Calculated properties

We ran r²SCAN on tetragonal YMg₂Ge (P4/mmm) and found that its plasma frequency is 5.17 eV, its rms Fermi velocity is 8.38 ×10⁵ m/s, its resistivity times mean free path is 15.8 ×10⁻¹⁶ Ω m², its lowest plasma frequency is 4.82 eV, its highest plasma frequency is 5.33 eV and its resistivity times mean free path along best axis is 15.1 ×10⁻¹⁶ Ω m². When orthorhombic Y₃Sn₄ (Cmcm) is calculated with r²SCAN, the plasma frequency is 2.87 eV, the rms Fermi velocity is 5.16 ×10⁵ m/s, the resistivity times mean free path is 32.3 ×10⁻¹⁶ Ω m², the lowest plasma frequency is 2.48 eV, the highest plasma frequency is 3.16 eV and the resistivity times mean free path along best axis is 27.2 ×10⁻¹⁶ Ω m². We ran r²SCAN on Ge5Se6 (C2/m) and found that its reflectance (450 nm) is 55 %, its reflectance (550 nm) is 56 %, its reflectance (633 nm) is 55 % and its reflectance (650 nm) is 55 %. We ran MACE-MPA-0 (machine-learned potential) on a Br dopant on a N site (Br(N)) in wurtzite AlN (1 in 36) and found that its substitution energy is 4.5 eV. We ran r²SCAN+U on monoclinic Pu₂BrCl₅ (Pm) and found that its electrons per atom (filled shells, Pu 6d) is 1.8, its electrons per atom (filled shells, Pu 5f) is 5.2, its band centre from the valence band top (filled shells, Pu 5f) is -0.84 eV, its electrons per atom (filled shells, Br 4p) is 5.2, its band centre from the valence band top (filled shells, Br 4p) is -2.04 eV and its electrons per atom (filled shells, Cl 3p) is 5.3. We ran r²SCAN+U shifted to the HSE06 gap on tetragonal K₄NiO₄ (P4₂/nmc) and found that its refractive index at long wavelengths is 1.88, its electronic permittivity is 3.52, its refractive index at 589 nm is 2.41, its birefringence at long wavelengths is 0.077, its birefringence at 589 nm is 0.749 and its onset of direct absorption at 1 per μm is 2.18 eV. We ran r²SCAN on orthorhombic Sc₃ZrSi₈ (Pmm2) and found that its interband ε2 (0.5 eV) is 50, its interband ε2 (0.75 eV) is 34, its interband ε2 (1 eV) is 26, its interband ε2 (1.25 eV) is 24, its interband ε2 (1.5 eV) is 23 and its interband ε2 (2 eV) is 23. When orthorhombic Co₂AlB₂ (Cmmm) is calculated with r²SCAN, the bulk modulus is 229 GPa. We ran r²SCAN+rVV10 on monoclinic RbCrP₂Se₃S₄ (C2) and found that its bulk over shear modulus is 1.88, its longitudinal sound speed is 3.43 km/s, its transverse sound speed is 1.91 km/s, its mean sound speed is 2.13 km/s, its Debye temperature is 215 K and its minimum lattice thermal conductivity is 0.46 W/(m K). We ran r²SCAN on tetragonal Rb₃Li₂GaMo₄O₁₆ (I4̄2d) and found that its distance to the next valence band is 0.00 eV. When orthorhombic LaPd₈Bi₂ (Immm) is calculated with r²SCAN, the volume is 19 Å³/atom. When tetragonal VMoRu (P4/nmm) is calculated with r²SCAN+D3(BJ), the volume is 14 Å³/atom. When Mg2CdSeS2 (Cmc21) (at 300 K) is calculated with r²SCAN+rVV10, the lattice thermal conductivity within one 100 nm grain (a) is 2.3 W/(m K), the lattice thermal conductivity within one 100 nm grain (b) is 2.9 W/(m K) and the lattice thermal conductivity within one 100 nm grain (c) is 4.3 W/(m K). We ran r²SCAN on CaBiCr2O8 (I-4m2) and found that its calculated band gap with spin-orbit coupling is 0.00 eV. When orthorhombic Y₂Co₃Al₉ (Cmcm) is calculated with r²SCAN, the nearest neighbours (Co–Al) is 2.46 Å and the nearest neighbours (Y–Al) is 2.95 Å. When p-type transport in rhombohedral NaTbS₂ (R3̄m) is calculated with HSE06, the highest power factor over relaxation time (300 K) is 20 ×10¹⁰ W/(m K² s), the highest power factor over relaxation time (600 K) is 47 ×10¹⁰ W/(m K² s) and the highest power factor over relaxation time (900 K) is 72 ×10¹⁰ W/(m K² s). We ran r²SCAN on B2SbP (I-42d) and found that its net magnetic moment is 0.0 μB/atom. When monoclinic SrCaCu (C2/m) is calculated with r²SCAN, the unscreened plasma energy of free electrons is 3.50 eV, the least unscreened plasma energy over polarisations is 3.02 eV, the lowest plasmon is 8.74 eV, the plasmonic quality −ε1/ε2 at 633 nm is 1.4, the sunlight absorbed by an opaque piece is 30 % and the daylight through a 10 nm film is 56 %. When orthorhombic HfSn₂ (Fddd) is calculated with r²SCAN, the states at Fermi level with spin-orbit coupling is 0.34 per eV per atom. When orthorhombic ScMg₂Pd₃ (Cmmm) is calculated with r²SCAN, the wavelength (dip in reflectance) is 460 nm and the reflectance (dip in reflectance) is 42 %. When rhombohedral Sr₃DyRhO₆ (R3̄c) (at 600 K) is calculated with r²SCAN, the lattice thermal conductivity is 2.8 W/(m K), the isotopically pure lattice thermal conductivity is 2.8 W/(m K), the lattice thermal conductivity in 100 nm grains is 2.3 W/(m K), the lattice thermal diffusivity is 0.99 mm²/s, the isochoric heat capacity is 2.78 MJ/(m³ K) and the heat capacity weighted anharmonic linewidth percent of frequency is 3.9. We ran HSE12s on tetragonal Mg₂YPd₃ (P4/mmm) and found that its lowest optical phonon at the zone centre (negative if imaginary) is 73.03 cm⁻¹. We ran r²SCAN+rVV10 on Mg2P2Se6 (C2/m) and found that its field gradient Vzz (Mg) is -0.21 ×10²¹ V/m², its field gradient's asymmetry (Mg) is 0.13, its quadrupole coupling size (Mg) is 1.03 MHz, its highest NQR line (Mg) is 0.307 MHz, its field gradient Vzz (P) is -0.057 ×10²¹ V/m² and its field gradient's asymmetry (P) is 0.65. We ran LDA on P substituting for S in CsLiFeS2 (Cmme) (1 in 12) (remark: doubtful: the moment doesn't fit the electron count, so bands are partly filled on this k-mesh) and found that its net spin moment of the cell is 22.43 μB and its largest spin moment on one atom is 3.209 μB.